First-principles data

antiperovskite Ti3AlC, +1.2% (001) biaxial strain by HSE03 -> softest optical mode frequency at q = 0 (negative if unstable) 212.0 cm-1
rhombohedral Mg2Pb3S5 (R-3m, rhombohedral) by GGA-PBEsol -> enthalpy of formation -0.88 eV per atom
monoclinic MgMnSi2O6 (C2/c, monoclinic) by r2SCAN+U (remark: without LO-TO splitting) -> top zone-centre optical mode 1054 cm-1
Cu2Al2Te3S (C2) by r2SCAN+rVV10 -> elastic modulus c11 105 GPa, elastic modulus c12 52.2 GPa, elastic modulus c13 40.1 GPa, elastic modulus c22 87.6 GPa, elastic modulus c23 52.2 GPa, elastic modulus c33 103 GPa
trigonal ZrTaAlC (P-3m1, trigonal) by r²SCAN -> wavelength at the reflectance minimum 540 nm, reflectance at the dip minimum 43 %
rhombohedral Sc4RhPt2Ag (R-3m, rhombohedral) by r²SCAN -> mean Bader effective charge QB of Sc 1.63 e, mean Bader effective charge QB of Rh -1.50 e, mean Bader effective charge QB of Pt -2.04 e, mean Bader effective charge QB of Ag -0.94 e
Sr2CP2BrI (Cm) by r²SCAN -> softest optical mode frequency at q = 0 (negative if unstable) 39.77 cm-1, mean electronic dielectric constant ε∞ 4.492, n∞ (orientational average) 2.119
rhombohedral Bi2CrAlO6 (R3, rhombohedral), at the lattice parameters of Bi2CrGaO6 by HSE (remark: without LO-TO splitting) -> top zone-centre optical mode 705 cm-1
AlSi8S (P-3m1) by HSE06+D3 -> calculated direct band gap 1.82 eV, ρ 2.36 g/cm3
tetragonal Ca2CuZn (P4/mmm, tetragonal) by r²SCAN -> Im ε_inter at ħω = 0.5 eV 27, Im ε_inter at ħω = 0.75 eV 13, Im ε_inter at ħω = 1 eV 5.8, Im ε_inter at ħω = 1.25 eV 2.1, Im ε_inter at ħω = 1.5 eV 2.2, Im ε_inter at ħω = 2 eV 5.6
monoclinic CoIr (C2/m, monoclinic) by r²SCAN -> magnetic polarization J 1.16 T, Fermi-level spin polarization -19 %
cubic iron(110) deposited on rhombohedral gallium fluoride (10-14) by r2SCAN+rVV10 -> shortest distance across the interface 2.00 angstrom, interfacial dipole shift -2.79 eV
trigonal Bi4As2S3 (P-3m1, trigonal), hole carriers by r2SCAN + spin-orbit coupling (remark: The undoped crystal's own electrons and holes change the coefficient by 10 μV/K or more up to 10¹⁹ per cm³ at 300 K, up to 10²⁰ at 600 K and up to 10²⁰ at 900 K, and the second set's often at heavier doping and lower temperature too. Those values hang on the gap, and on giving electrons and holes the same relaxation time. r2SCAN usually makes a gap too narrow. HSE06 gives these bands a gap of 0.10 eV) -> peak relaxation-time-normalized power factor at room temperature with S at least 100 μV K⁻¹ in absolute value 17 ×10¹⁰ W/(m K² s)
trigonal Nb3SeI6Cl (P3m1, trigonal) by r2SCAN+rVV10 -> E above hull 40 meV atom⁻¹, cohesive energy 3.83 eV per atom, ρ 5.75 g/cm3, ΔEf with SOC -0.816 eV per atom
tetragonal Nb2Pd9Pt (P4/mmm, tetragonal) by r²SCAN -> (ρλ)_max (worst transport axis) 70.7 ×10⁻¹⁶ Ω m²
tetragonal ScMg2ZrAg2Au2 (P-4m2, tetragonal) by r²SCAN -> density of electronic states at εF 0.60 per eV per atom
monoclinic Na2Tl3RuO6 (C2/m, monoclinic) by r²SCAN -> magnon energy bandwidth 283 meV
amorphous Al0.9Sc0.1O1.09N0.27 on Si by dielectric-dependent PBE0 (remark: a learned potential made the glass; this method failed its lab check) -> calculated electronic band gap of the insulating layer 5.985 eV
orthorhombic NiPtGa (Pnma, orthorhombic) by r²SCAN -> mean atoms-in-molecules (AIM) basin volume for Ni 11.2 Å^3, mean atoms-in-molecules (AIM) basin volume for Pt 17.9 Å^3, mean atoms-in-molecules (AIM) basin volume for Ga 10.7 Å^3
monoclinic Na2PdO3 (C2/m, monoclinic), Li_i× center, supercell size: 36 atoms, reference: pure elements by N12 (remark: doubtful: it includes the strain energy of another functional's geometry) -> defect formation energy -0.12 eV
trigonal SrCa2P2 (P-3m1, trigonal), H_i center, at the defect's most favorable μ limit by r2SCAN+rVV10 with HSE06 band edges (remark: further charges may be stable) -> defect formation energy at the valence band maximum (q = +1) -0.05 eV, defect formation energy at the valence band maximum (q = -1) 2.38 eV
monoclinic BaSrRhO3 (C2/m, monoclinic) by r²SCAN -> root mean square displacement (RMSD) of Ba along the crystallographic a axis at 298 K 0.077 angstrom, root-mean-square displacement of barium atoms along b at 298 K 0.085 angstrom, rms displacement of Ba along c at 298 K 0.082 angstrom, root mean square displacement (RMSD) of Sr along the crystallographic a axis at 298 K 0.076 angstrom, root-mean-square displacement of strontium atoms along b at 298 K 0.082 angstrom, rms displacement of Sr along c at 298 K 0.080 angstrom
triclinic Rb22Zn5As10O (P-1, triclinic), (001) slab by r2SCAN+rVV10 -> surface energy 0.21 J/m^2
orthorhombic BaCaF5 (Pmmm, orthorhombic) by r²SCAN -> ρ 4.44 g/cm3